Simulation summary

- C$_{2}$Mo$_{2}$V (space group R$\bar{3}$m): r²SCAN energy above hull (E$_{hull}$) 78 meV/atom, atomisation energy per atom 6.48 eV/atom, density of states at the Fermi level 0.51 per eV per atom, band-structure Sommerfeld coefficient γ$_{band}$ 6.00 mJ/(mol K²), theoretical density 8.04 g/cm3